Calculated properties

[DFT (r2SCAN)] Sc2TiAuN [P4/mmm]: mean interband ε2 from 800 to 2500 nm = 22
[DFT (r2SCAN)] TlMo6Se8 [R-3]: mean interband ε2 from 800 to 2500 nm = 8.3
[DFT (r2SCAN)] NbPt12Zn3 [P4/mmm]: mean interband ε2 from 800 to 2500 nm = 44
[DFT (r2SCAN)] Sc₂CBi [R-3m, #166]: mean interband ε2 from 800 to 2500 nm = 28
[DFT (r2SCAN)] Pd₅AuAs₂ [Immm, #71]: mean interband ε2 from 800 to 2500 nm = 47
[DFT (r2SCAN)] Y₂PdSn₄ [Amm2, #38]: mean interband ε2 from 800 to 2500 nm = 30
[DFT (r2SCAN)] Zr₂Ni₂Rh₄B [I4/mmm, #139]: mean interband ε2 from 800 to 2500 nm = 22
[DFT (r2SCAN)] Sc₂RuP [Amm2, #38]: mean interband ε2 from 800 to 2500 nm = 33